DFT results

* Cr4Al13Ge4 in No. 216: r2SCAN meta-GGA site-resolved magnetic moment (Cr) 0.65 Bohr magnetons